At the DFT (PBEsol) level, Ba2CuAgNi2F12 (C2) (remark: doubtful; another spin order may be lower) shows a total spin moment of 4.42 μB per formula unit.